DFT results

crystal & symmetry & functional & remark & formation energy [eV/atom] & expt. \\
\hline
chalcopyrite ZnSiP₂ & - & DFT (r2SCAN) & - & -0.40 & formation enthalpy = -123.9 kJ/mol \\
Na12Hg & Im-3 & DFT (r2SCAN) & - & -0.03 & - \\
Ba₂CuZn₃Sn₄ & P4̄m2 & DFT (r2SCAN) & - & -0.43 & - \\
La₂CuGa & Pmmn & DFT (r2SCAN) & - & -0.40 & - \\
RbFeF₄ & P4/mbm & r2SCAN+U & - & -2.83 & - \\
Pb₃SnSe₄ & C2/m & hybrid DFT (HSE06) & - & -0.56 & - \\
Au₂VSb & C2/m & r2SCAN+rVV10 & - & 0.18 & - \\
Cs₂PuBr₅Cl & I4mm & r2SCAN+rVV10 & - & -1.96 & - \\
Rb₂Na₂TiSe₄ & C222 & PET-MAD-S 1.6 (machine-learned potential) & - & -1.39 & - \\
BaRuSi & Cmcm & r2SCAN+rVV10 & - & -0.60 & - \\
CsGa₂F₆ & Fd3̄m & DFT (r2SCAN) & - & -2.72 & - \\
CsBiHg2S4 & I222 & r2SCAN+rVV10 & - & -0.51 & - \\
CoPdPt & C2/m & DFT (r2SCAN) & - & -0.07 & - \\
TiPt2S2Se4 & Cm & r2SCAN+rVV10 & doubtful: it includes the strain energy of another functional's geometry & -0.75 & - \\
NiAl₂ & I4/mmm & DFT (r2SCAN) & - & -0.48 & - \\
Ti₃MnB₄ & Pmmm & DFT (r2SCAN) & - & -0.87 & - \\